Computed values

formula & case & method & lattice thermal conductivity (a) [W/(m K)] & lattice thermal conductivity (b) [W/(m K)] & lattice thermal conductivity (c) [W/(m K)] \\
\hline
perovskite YTiO$_{3}$ & 300 K & r²SCAN+U & 6.3 & 5.8 & 5.9 \\